r²SCAN + SOC gives Pt₂VTi₅ [P4̄m2] a V orbital moment for magnetization along the c axis of -0.047 μB and a local orbital moment on V for spin quantisation along the a axis of -0.017 μB.
a photodiode's simulation (drift-diffusion from r²SCAN+rVV10 and HSE06, with an input set by hand) predicts that cubic SnO₂ [Pa3̄] (wavelength: 248, thickness: 2000, diameter: 50, bias: 3, gap: HSE06, bands: semilocal, shift: 1.9) (remark: with an input set by hand) has a photodetector bandwidth of 7.99 GHz, a QE at 248 nm of 100 %, a product of 3 dB bandwidth and QE of 7.99 GHz and a photocurrent density at saturation of 1186.8 A/cm².